At the r2SCAN level, PdIn2 in Fm-3m shows a reflectance (450 nm) of 69 %, a reflectance (550 nm) of 53 %, a reflectance (633 nm) of 71 % and a reflectance (650 nm) of 74 %.
According to r2SCAN, niobium iron boride (NbFe₄B₂) in No. 65 has a reflectance (450 nm) of 52 %, a reflectance (550 nm) of 56 %, a reflectance (633 nm) of 59 % and a reflectance (650 nm) of 60 %.
According to r2SCAN, Y2Ni4GeSi3 in P-4m2 has a reflectance (450 nm) of 41 %, a reflectance (550 nm) of 42 %, a reflectance (633 nm) of 53 % and a reflectance (650 nm) of 54 %.
According to r2SCAN, CaNi₂GeP in No. 107 has a reflectance (450 nm) of 41 %, a reflectance (550 nm) of 37 %, a reflectance (633 nm) of 36 % and a reflectance (650 nm) of 36 %.
At the r2SCAN level, gadolinium palladium silicide (GdPd₂Si₂) in No. 139 shows a reflectance (450 nm) of 39 %, a reflectance (550 nm) of 52 %, a reflectance (633 nm) of 57 % and a reflectance (650 nm) of 58 %.
According to r2SCAN+rVV10, Ca6IrTe2 in P-62m has a reflectance (450 nm) of 28 %, a reflectance (550 nm) of 42 %, a reflectance (633 nm) of 36 % and a reflectance (650 nm) of 36 %.
At the r2SCAN level, Nb3GaCN in P-3m1 shows a reflectance (450 nm) of 56 %, a reflectance (550 nm) of 66 %, a reflectance (633 nm) of 63 % and a reflectance (650 nm) of 63 %.
According to r2SCAN, A15 chromium metal has a reflectance (450 nm) of 61 %, a reflectance (550 nm) of 64 %, a reflectance (633 nm) of 67 % and a reflectance (650 nm) of 67 %.